First-principles data

Crystal	Symmetry	Method	Result
hexagonal Pd3Au3Ag	P63/m	PET-OMat-S (machine-learned potential)	unit-cell volume 235.0 Å³; number of formula units Z 2
orthorhombic NaTlAu2I4	I222	HSE	unit-cell volume (16 atoms) 638.0 Å³
tetragonal V2FePt9	P4/mmm	r²SCAN	unit-cell volume 177.1 Å³; number of atoms in the cell 12
Ba3Si4P6	P21/m	r²SCAN	unit-cell volume 632.8 Å³; number of formula units Z 2; volume per atom 24.34 Å³
hexagonal osmium	P63/mmc	DFT-LDA	unit-cell volume (2 atoms) 27.12 Å³
BaCa2Y	P4/mmm	GGA-PBEsol	unit-cell volume (4 atoms) 164.1 Å³
Pd8Sn2Te	I4/mmm	r²SCAN	unit-cell volume 374.4 Å³; number of formula units Z 2
tetragonal ScZrFe2	P4/mmm	r²SCAN	unit-cell volume (4 atoms) 68.28 Å³
tetragonal CrTeO6	P4/mbm	GGA-PBEsol	unit-cell volume 194.5 Å³; number of formula units Z 2
tetragonal Sr5ZrNb3Te6	I4/mmm	GGA-PBEsol	unit-cell volume 1829 Å³; number of atoms in the cell 60
monoclinic Ge3STe2	Cm	SevenNet-l3i5 (machine-learned potential)	unit-cell volume 314.8 Å³; number of atoms in the cell 12
rhombohedral tribarium tungstate	R-3	CHGNet 0.3.0 (machine-learned potential)	unit-cell volume (hexagonal axes, 60 atoms) 1156 Å³
monoclinic In2AlSbAs2	Cm	vdW-DF3-opt2	unit-cell volume 346.1 Å³; number of atoms in the cell 12
tetragonal PdAuAg	I4mm	SevenNet-l3i5 (machine-learned potential)	unit-cell volume 102.4 Å³; number of formula units Z 2
monoclinic SnCdS2	Cm	PBE+D3(BJ)	unit-cell volume (8 atoms) 176.3 Å³; volume per atom 22.03 Å³
tetragonal WIr2In	P4/mmm	PET-MAD-S 1.6 (machine-learned potential)	unit-cell volume (Z = 1) 63.88 Å³
4H-silicon carbide	-	PET-OMat-S (machine-learned potential)	unit-cell volume (8 atoms) 83.94 Å³
Ag2MgSnSe4	P-42m	r²SCAN	unit-cell volume 219.0 Å³; number of formula units Z 1; volume per atom 27.38 Å³
tetragonal Lu2VAsS8	I-4m2	GGA-PBEsol	unit-cell volume (Z = 2) 550.8 Å³
cubic Mg3ZnO4	Pm-3m	PET-OMAD-S (machine-learned potential)	unit-cell volume 75.74 Å³; number of formula units Z 1
FeBr3	P1	r²SCAN+U+rVV10	unit-cell volume 255.2 Å³; number of formula units Z 2
tetragonal Tl2MgGeS4	I-42m	HSE	unit-cell volume (Z = 2) 398.1 Å³; volume per atom 24.88 Å³
tetragonal Fe4BeB	P4/mcc	r²SCAN	unit-cell volume 116.8 Å³; number of atoms in the cell 12
hexagonal YWN2	P63/mmc	r²SCAN	unit-cell volume 93.04 Å³; number of formula units Z 2